crystal & space group & method & result \\
\hline
Lu$_{2}$GeO$_{5}$ & P2$_{1}$/c, No. 14 & r2SCAN shifted to the HSE06 gap & refractive index (589 nm, 29° from c) 1.88; refractive index for 589 nm light polarised at an angle of 37° to the a-axis 1.92; b-axis refractive index at 589 nm 1.92 \\
K$_{2}$Cr$_{3}$O$_{10}$ & P2$_{1}$/c, No. 14 & r2SCAN shifted to the HSE06 gap & refractive index (589 nm, 16° from c) 1.99; b-axis refractive index at 589 nm 2.02; refractive index for 589 nm light polarised at an angle of 56° to the a-axis 2.08 \\
FeGa$_{2}$Se$_{2}$S$_{2}$ & C2, No. 5 & r2SCAN shifted to the HSE06 gap & index of refraction at 589 nm along a principal axis tilted 12° from b 2.39; refractive index for 589 nm light polarised at an angle of 64° to the a-axis 2.42; refractive index (589 nm, 20° from c) 2.43 \\
K3PrSb2O6 & P-3m1 & r2SCAN shifted to the HSE06 gap & n$_{o}$(589 nm) 1.94; RI at 589 nm (along c) 1.85 \\